Simulation summary

* ceria (CeO2): SevenNet-l3i5 (machine-learned potential) unit cell volume 163.2 Å³, number of atoms in the cell 12
* InGaSb2 (space group #156): GGA-PBEsol volume of the unit cell 126.3 Å³, number of formula units Z 1
* Cr3GaN (space group #115): r²SCAN volume of the unit cell 62.70 Å³, number of formula units Z 1
* K2AuCuO4 (space group Amm2): SevenNet-0 (machine-learned potential) cell volume (Z = 2) 309.7 Å³
* TaGe2 (space group P4/nmm): GGA-PBEsol cell volume V (Z = 2) 99.91 Å³
* Heusler TiAlRu2: GGA-PBEsol unit cell volume 218.6 Å³, number of formula units Z 4
* In2CS (space group #156): rSCAN volume of the conventional unit cell 83.14 Å³, number of atoms in the cell 4
* Bi3Ni4ScO12 (space group #1): r2SCAN+U+rVV10 volume of the unit cell 221.8 Å³, number of atoms in the cell 20, volume per atom 11.09 Å³